monoclinic MnCdTlBr5 (space group C2/c); r2SCAN+U+rVV10; ⟨V_Bader⟩(Tl): 32.7 Å^3; ⟨V_Bader⟩(Cd): 17.3 Å^3; ⟨V_Bader⟩(Mn): 15.2 Å^3; ⟨V_Bader⟩(Br): 38.0 Å^3
CeHf7O16 (space group P1); r2SCAN (remark: signs depend on the cell's orientation); d21: -2.2 pC/N; d22: -0.5 pC/N; d23: -3.8 pC/N; d24: 1.6 pC/N; d25: 1.4 pC/N; d26: 0.6 pC/N
orthorhombic AlIrHf (space group Pnma); r2SCAN; unscreened plasma energy of the conduction electrons: 3.50 eV; lowest of the three principal unscreened plasma energies: 2.89 eV; lowest plasmon excitation energy: 19.01 eV; fraction of incident sunlight absorbed by an opaque specimen: 45 %; luminous transmittance of a 10 nm thick film: 26 %; width of the photon-energy range with hyperbolic dispersion: 0.00 eV
monoclinic Zn4Cu2Sr9O14 (space group C2/m), vacant copper site, at the defect's most favorable μ limit; r2SCAN with HSE06 band edges; formation energy (charge +1, Fermi level at VBM): 1.34 eV; formation energy (charge 0, Fermi level at VBM): 2.14 eV; formation energy (charge -1, Fermi level at VBM): 3.06 eV
Gd3Co11B4 (space group P6/mmm); r2SCAN; ρ: 9.01 g cm⁻³
rhombohedral La2TeI2 (space group R-3m); r2SCAN+rVV10; phonon band centre: 93 cm^-1; equivalent Debye temperature for the first phonon frequency moment: 178 K; largest phonon band gap: 11 cm^-1; zero-point vibrational energy (ZPVE): 17.3 meV per atom; constant-volume specific heat capacity at 298 K: 0.185 J/g·K
trigonal FeLuTeO6 (space group P-31c); r2SCAN+U; density-of-states mass of conduction electrons: 18 mₑ; effective DOS Nc (T = 300 K): 1.9e+21 cm^-3; gap to the next-higher conduction band in the same spin channel: 0.00 eV; hole mass: 9.9 mₑ; density of states effective mass of holes: 16 mₑ; effective density of states in the valence band at 300 K: 1.5e+21 cm^-3
rhombohedral SnNi5 (space group R32); MACE-MPA-0 (machine-learned potential); formation energy from the elements: -0.06 eV/atom
scheelite-type BaMoO4 (space group I41/a), holes; r2SCAN + spin-orbit coupling; thermopower at 600 K for a doping level of 1e+18 cm⁻³: 837 μV/K; thermopower at 600 K for a doping level of 1e+19 cm⁻³: 638 μV/K; thermopower at 600 K for a doping level of 1e+20 cm⁻³: 440 μV/K; thermopower at 600 K for a doping level of 1e+21 cm⁻³: 242 μV/K
orthorhombic ordered Mg0.25Cd0.75Te (space group Amm2); r2SCAN + spin-orbit coupling; undoped conductivity σ divided by scattering time τ at 900 K: 0.0012 ×10¹⁸ per Ω m s
trigonal HfRbCsCl6 (space group P-31c); r2SCAN; r²SCAN energy gap without spin-orbit interaction: 4.74 eV
monoclinic TaYbH7 (space group P21/m); r2SCAN; fraction of incident sunlight absorbed by an opaque specimen: 80 %; luminous transmittance of a 10 nm thick film: 74 %; width of the photon-energy range with hyperbolic dispersion: 0.00 eV; interband ε2 averaged over 800–2500 nm: 6.0
monoclinic WSc2N4 (space group P21/m); r2SCAN; ρ: 5.45 g cm⁻³; crystal binding energy relative to isolated atoms: 6.38 eV/atom
zinc-blende gallium phosphide, defect pair of a tellurium substitutional on phosphorus and a silicon substitutional on gallium; r2SCAN; metastable (2+/+) defect level above the top of the valence band: 1.27 eV; metastable (+/0) defect level above the top of the valence band: 1.15 eV
TlCrF6 (space group R-3), +0.75% biaxial strain in the (0001) plane; HSE06; theoretical E_gap: 3.27 eV
orthorhombic ordered Cr2Se0.5S2.5 (space group Iba2); r2SCAN+rVV10; ρ: 4.16 g cm⁻³; ΔE vs. competing phases: 81 meV per atom; crystal binding energy relative to isolated atoms: 4.25 eV/atom
hexagonal BaGe3O4 (space group P-62c), (10-10)-plane biaxial strain: +0.8%; PBEsol; volume: 16.7 Å³/atom
rhombohedral IrTlF6 (space group R-3m); r2SCAN; average electron effective mass: 11.00 mₑ
tetragonal ZnAgCa4 (space group P4/mmm); r2SCAN; formation energy from the elements: -0.18 eV/atom
rhombohedral In6TeO12 (space group R-3), hydrogen in an interstitial position, at the defect's most favorable μ limit; r2SCAN with HSE06 band edges; formation energy (EF = Eg/2): -0.40 eV
trigonal Mn3NbTa2 (space group P-3m1); r2SCAN; bulk modulus K: 246 GPa
monoclinic TaCsOCl4 (space group C2); r2SCAN+D3(BJ)-ATM; static dielectric constant κ: 7.0
amorphous Si15Se52.7Te32.3; a learned potential; mass density: 4.282 g cm⁻³; number density n: 29.624 atoms/nm³; MCN: 2.348
tetragonal ordered Ba0.2Sr0.4Ca0.4F2 (space group I4/mmm); r2SCAN; rigidity modulus: 34 GPa; Young modulus: 88 GPa